Crystal  Space group  Theory  Result
Sr6Zn5Al  Cmmm  DFT-r2SCAN  ΔE_hull 54 meV per atom; atomisation energy per atom 1.97 eV/atom; D(EF) 0.67 per eV per atom; unrenormalized Sommerfeld coefficient γ0 19.1 mJ/(mol K²); ρ_calc 4.10 g/cm³
Nb8Ir  Fmmm  DFT-r2SCAN  ΔE_hull 14 meV per atom; atomisation energy per atom 6.71 eV/atom; D(EF) 0.81 per eV per atom; unrenormalized Sommerfeld coefficient γ0 17.19 mJ/(mol K²); ρ_calc 9.91 g/cm³; formation energy per atom including spin-orbit coupling -0.209 eV/atom
ZrNiZn4  Pmma  DFT-r2SCAN  ΔE_hull 25 meV per atom; atomisation energy per atom 2.99 eV/atom; D(EF) 0.47 per eV per atom; unrenormalized Sommerfeld coefficient γ0 6.60 mJ/(mol K²); ρ_calc 7.68 g/cm³
Rh2IrInB  P4/mmm  DFT-r2SCAN  ΔE_hull 31 meV per atom; atomisation energy per atom 5.67 eV/atom; D(EF) 0.60 per eV per atom; unrenormalized Sommerfeld coefficient γ0 7.10 mJ/(mol K²); ρ_calc 12.45 g/cm³; formation energy per atom including spin-orbit coupling -0.341 eV/atom
hexagonal MnNiGa  P63/mmc  DFT-r2SCAN  ΔE_hull 0.0 meV per atom; atomisation energy per atom 3.94 eV/atom; D(EF) 0.39 per eV per atom; unrenormalized Sommerfeld coefficient γ0 2.76 mJ/(mol K²); ρ_calc 7.83 g/cm³
LaRh3Bi  Imma  DFT-r2SCAN  ΔE_hull 111 meV per atom; atomisation energy per atom 4.94 eV/atom; D(EF) 0.44 per eV per atom; unrenormalized Sommerfeld coefficient γ0 5.20 mJ/(mol K²); ρ_calc 10.88 g/cm³; formation energy per atom including spin-orbit coupling -0.406 eV/atom
Ca2Fe2Ge2C  C2/m  DFT-r2SCAN  ΔE_hull 103 meV per atom; atomisation energy per atom 4.45 eV/atom; D(EF) 0.21 per eV per atom; unrenormalized Sommerfeld coefficient γ0 3.43 mJ/(mol K²); ρ_calc 4.83 g/cm³
Sr2EuTeO6  P21/c  DFT-r2SCAN  ΔE_hull 62 meV per atom; atomisation energy per atom 5.05 eV/atom; D(EF) 0.10 per eV per atom; unrenormalized Sommerfeld coefficient γ0 2.5 mJ/(mol K²); ρ_calc 6.16 g/cm³; formation energy per atom including spin-orbit coupling -2.538 eV/atom
ScMg2Rh3  P-3m1  DFT-r2SCAN  ΔE_hull 0.0 meV per atom; atomisation energy per atom 4.69 eV/atom; D(EF) 0.40 per eV per atom; unrenormalized Sommerfeld coefficient γ0 5.64 mJ/(mol K²); ρ_calc 7.28 g/cm³
TiCu6Al6  Immm  DFT-r2SCAN  ΔE_hull 0.0 meV per atom; atomisation energy per atom 4.13 eV/atom; D(EF) 0.24 per eV per atom; unrenormalized Sommerfeld coefficient γ0 7.4 mJ/(mol K²); ρ_calc 5.58 g/cm³
BaMg2Al2  I4/mmm  DFT-r2SCAN  ΔE_hull 26 meV per atom; atomisation energy per atom 2.69 eV/atom; D(EF) 0.46 per eV per atom; unrenormalized Sommerfeld coefficient γ0 5.45 mJ/(mol K²); ρ_calc 2.89 g/cm³
Hf2CuZn  Fm-3m  DFT-r2SCAN  ΔE_hull 75 meV per atom; atomisation energy per atom 4.66 eV/atom; D(EF) 0.78 per eV per atom; unrenormalized Sommerfeld coefficient γ0 7.36 mJ/(mol K²); ρ_calc 11.67 g/cm³; formation energy per atom including spin-orbit coupling -0.144 eV/atom